DFT results

## cubic HgRa2Sn in Fm-3m
DFT (r2SCAN) results
magnetic moment per formula unit: 0.00 μB

## monoclinic BO3Rh in C2/c
DFT (r2SCAN) results
magnetic moment per formula unit: 0.00 μB

## monoclinic CaSbSi2 in P2/c
DFT (r2SCAN) results
magnetic moment per formula unit: 0.00 μB

## rhombohedral O12Pb4PtTi3 in R3c
DFT (r2SCAN) results
magnetic moment per formula unit: 0.00 μB

## tetragonal CoRuTa2 in P4/mmm
WC results
magnetic moment per formula unit: 0.00 μB

## cubic MnOSr3 in Pm-3m
r²SCAN+SOC results
remark: another spin order may be lower
magnetic moment per formula unit: 4.94 μB

## BaLa3O3 in C2
DFT (r2SCAN) results
magnetic moment per formula unit: 0.06 μB

## trigonal Fe2Ni in P-3m1
DFT (PBEsol) results
magnetic moment per formula unit: 5.64 μB

## monazite EuO4P
r²SCAN0 results
magnetic moment per formula unit: 6.0 μB

## monoclinic Ba2Cd2Sb3 in C2/m
HSEsol results
magnetic moment per formula unit: 0.00 μB

## RbLiRhF6 in P312
hybrid DFT (HSE06) results
magnetic moment per formula unit: 1.00 μB

## orthorhombic LiSbSr in Pnma
r²SCANh results
magnetic moment per formula unit: 0.00 μB

## rhombohedral CoO3Ti in R-3
PBE+U results
remark: other calculations of this phase find no net moment
magnetic moment per formula unit: 3.0 μB

## trigonal CuP2ScZn in P3m1
DFT (r2SCAN) results
magnetic moment per formula unit: 0.00 μB

## cubic Ir3Mn in Pm-3m
r²SCAN+SOC results
remark: other calculations of this phase find no net moment
magnetic moment per formula unit: 2.49 μB

## monoclinic AgS2Sc in Cm
DFT (r2SCAN) results
magnetic moment per formula unit: 0.00 μB

## MnV4N5 in R3m
DFT (r2SCAN) results
remark: the magnetic order is undecided
magnetic moment per formula unit: 2.99 μB

## tetragonal Ni2Pd3 in P4/nmm
DFT (PBEsol) results
magnetic moment per formula unit: 2.44 μB

## trigonal BaK2O2 in P-3m1
DFT (r2SCAN) results
magnetic moment per formula unit: 0.00 μB

## tetragonal InKSe2 in I-42d
DFT (PBE) results
magnetic moment per formula unit: 0.00 μB

## cubic CaH6NaNi in F-43m
DFT (r2SCAN) results
magnetic moment per formula unit: 0.00 μB

## tetragonal Ba16Hf7O32W in P4/mmm
DFT (PBEsol) results
magnetic moment per formula unit: 0.00 μB

## Li6PtS2 in Immm
DFT (PBE) results
magnetic moment per formula unit: 0.00 μB

## BiZn2RhO5 in Cmmm
r²SCAN+rVV10 results
magnetic moment per formula unit: 0.00 μB

## triclinic O28ReSi7Y8 in P1
DFT (r2SCAN) results
remark: the magnetic order is undecided
magnetic moment per formula unit: 1.00 μB

## monoclinic AuPd12Pt5 in C2/m
DFT (r2SCAN) results
magnetic moment per formula unit: 6.91 μB

## hexagonal AsFeNi in P-62m
DFT (PBEsol) results
remark: not the ground state
magnetic moment per formula unit: 1.36 μB

## cubic Fe2O3 in Ia-3
DFT (r2SCAN) results
magnetic moment per formula unit: 0.00 μB

## tetragonal AlCuGeS4 in I-4
r²SCAN+rVV10 results
magnetic moment per formula unit: 0.00 μB

## orthorhombic BCoFe in Fmmm
DFT (PBEsol) results
magnetic moment per formula unit: 2.73 μB

## monoclinic P2Pd in C2/c
hybrid DFT (HSE06) results
magnetic moment per formula unit: 0.00 μB

## orthorhombic NNaO2 in Imm2
hybrid DFT (HSE06) results
magnetic moment per formula unit: 0.00 μB